{"compound": "LiRu3C", "space_group": "Pm-3m", "method": "DFT (PBEsol)", "Poisson's ratio from the Hill-averaged bulk and shear moduli": 0.300, "longitudinal wave velocity of the polycrystalline aggregate [km s⁻¹]": 6.634, "polycrystalline shear wave velocity [km s⁻¹]": 3.547, "θ_D from elastic constants [K]": 508.4}
{"compound": "RuAu3", "space_group": "Cmmm", "method": "DFT (PBEsol)", "Poisson's ratio from the Hill-averaged bulk and shear moduli": 0.373, "longitudinal wave velocity of the polycrystalline aggregate [km s⁻¹]": 3.980, "polycrystalline shear wave velocity [km s⁻¹]": 1.789, "θ_D from elastic constants [K]": 237.9}